Computed values

ordered Ga0.5Al1.5O3 (space group No. 148), 1s core orbital of oxygen, reference: IrO2, in space group 136 | DFT-r2SCAN | EB measured from E_VBM 528.61 eV | chemical shift of the core level -1.39 eV | initial-state BE shift -3.91 eV | screening contribution to the core-level shift 2.52 eV
VNiSi (space group No. 62) | DFT-r2SCAN | vibrational free energy at 50 K 51 meV per atom | vibrational free energy at 100 K 49 meV per atom | vibrational free energy at 200 K 40 meV per atom | vibrational free energy at 298 K 21 meV per atom | vibrational free energy at 600 K -75 meV per atom | vibrational free energy at 1000 K -261 meV per atom
NbNi7 (space group Fm-3m) | TM | volume per atom 11.3 Å³/atom
NaCaLuH6 (space group No. 174), (11-20) plane strained biaxially by -0.8% | DFT-r2SCAN (remark: doubtful) | mh* (harmonic average over directions) 1.762 m0
Y2FeCrO6 (space group No. 14) | r2SCAN+U | u_rms(Y) along a at 298 K 0.067 Å | rms displacement of Y along the b axis at 298 K 0.061 Å | √⟨u_c²⟩ of Y at 298 K 0.069 Å | u_rms(Fe) along a at 298 K 0.063 Å | rms displacement of Fe along the b axis at 298 K 0.063 Å | √⟨u_c²⟩ of Fe at 298 K 0.062 Å
LiMgAsO4 (space group No. 62) | DFT-r2SCAN | theoretical Eg 4.57 eV
amorphous W45Al25Hf15Si15 | DFT-r2SCAN (remark: a learned potential made the glass) | ρ 12.233 g cm⁻³ | formation energy per atom (E_form) -0.005 eV atom⁻¹
Ni6RuCu (space group No. 123) | DFT-r2SCAN | Js 0.78 T | spin polarization at EF -54 %